{"formula": "Ba3SrV4O12", "sg": "Pmmm, #47", "xc": "PBE+U", "remark": "another spin order may be lower", "net magnetic moment [μB per formula unit]": 2.0}
{"formula": "Mn2MoGe", "sg": "I4/mmm, #139", "xc": "r²SCAN", "net magnetic moment [μB per formula unit]": 0.00}
{"formula": "RbCu3Sc2Te5", "sg": "Cmcm, #63", "xc": "r²SCAN", "net magnetic moment [μB per formula unit]": 0.00}
{"formula": "IrNi5Cu2", "sg": "Immm, #71", "xc": "r²SCAN", "net magnetic moment [μB per formula unit]": 3.24}
{"formula": "VFe4", "sg": "I4/mmm, #139", "xc": "SCAN", "remark": "doubtful; another spin order may be lower", "net magnetic moment [μB per formula unit]": 8.13}
{"formula": "Mn2FePd3Ni3", "sg": "R32", "xc": "GGA-PBEsol", "remark": "not the ground state", "net magnetic moment [μB per formula unit]": 12.40}
{"formula": "Ce2LuIr3Sb3", "sg": "I-4m2, #119", "xc": "GGA-PBE", "net magnetic moment [μB per formula unit]": 0.00}
{"formula": "MnW3Co8", "sg": "P-4m2, #115", "xc": "HSE", "remark": "another spin order may be lower", "net magnetic moment [μB per formula unit]": 19.69}
{"formula": "YbMgS2", "sg": "R-3m, #166", "xc": "r²SCAN", "net magnetic moment [μB per formula unit]": 0.00}
{"formula": "VFePdNi", "sg": "P2/m, #10", "xc": "GGA-PBEsol", "remark": "another spin order may be lower", "net magnetic moment [μB per formula unit]": 2.53}
{"formula": "LuScS3", "sg": "Imm2, #44", "xc": "r²SCAN+rVV10", "net magnetic moment [μB per formula unit]": 0.00}
{"formula": "CsTa14Si14N35", "sg": "P-3", "xc": "r²SCAN", "net magnetic moment [μB per formula unit]": 0.00}
{"formula": "stannite-type copper cadmium tin selenide", "xc": "r²SCAN+rVV10", "net magnetic moment [μB per formula unit]": 0.00}
{"formula": "spinel cadmium thiochromite", "sg": "Fd-3m, #227", "xc": "r²SCAN", "net magnetic moment [μB per formula unit]": 6.00}
{"formula": "Cs3La3US8", "sg": "R-3m", "xc": "r²SCAN+rVV10", "net magnetic moment [μB per formula unit]": 2.00}
{"formula": "NaLi2NbO4", "sg": "I-42m, #121", "xc": "r²SCAN", "net magnetic moment [μB per formula unit]": 0.00}
{"formula": "Zr5Mn4Ru", "sg": "P4/mmm, #123", "xc": "GGA-PBEsol", "remark": "doubtful; another spin order may be lower", "net magnetic moment [μB per formula unit]": 2.32}
{"formula": "Sr4NiCo2O9", "sg": "Imm2, #44", "xc": "r²SCAN", "net magnetic moment [μB per formula unit]": 0.00}
{"formula": "Ag2CdGeTe2Se2", "sg": "C2", "xc": "r²SCAN+rVV10", "net magnetic moment [μB per formula unit]": 0.00}
{"formula": "BaOsO3", "sg": "P63/mmc", "xc": "GGA-PBEsol", "net magnetic moment [μB per formula unit]": 0.00}
{"formula": "CsRb2LuF6", "sg": "P2_1, #4", "xc": "r²SCAN", "net magnetic moment [μB per formula unit]": 0.00}
{"formula": "BSF", "sg": "P63mc", "xc": "r²SCAN+rVV10", "net magnetic moment [μB per formula unit]": 0.00}
{"formula": "NaRhSn", "sg": "P4/nmm, #129", "xc": "r²SCAN", "net magnetic moment [μB per formula unit]": 0.00}
{"formula": "wurtzite manganous sulfide", "xc": "HSE", "remark": "not the ground state", "net magnetic moment [μB per formula unit]": 5.00}
{"formula": "MnGe4Te5", "sg": "I4, #79", "xc": "PBEsol+U+SOC", "remark": "not the ground state", "net magnetic moment [μB per formula unit]": 5.00}
{"formula": "Sr2Zr7O16", "sg": "R-3, #148", "xc": "r²SCANh", "net magnetic moment [μB per formula unit]": 0.00}
{"formula": "CsAgCl2", "sg": "C2/c, #15", "xc": "r²SCAN", "net magnetic moment [μB per formula unit]": 0.00}
{"formula": "VPtO4", "sg": "I4_1md, #109", "xc": "AM05", "remark": "not the ground state", "net magnetic moment [μB per formula unit]": 0.00}
{"formula": "FeAl2V3O12", "sg": "C2/m, #12", "xc": "r²SCAN+U", "net magnetic moment [μB per formula unit]": 0.00}
{"formula": "PbGa4S4", "sg": "Pa-3, #205", "xc": "HSEsol", "net magnetic moment [μB per formula unit]": 0.00}
{"formula": "Ta6C5", "sg": "Cmmm, #65", "xc": "r²SCAN", "net magnetic moment [μB per formula unit]": 0.00}
{"formula": "CuCo5Te8", "sg": "F-43m, #216", "xc": "r²SCAN", "net magnetic moment [μB per formula unit]": 1.99}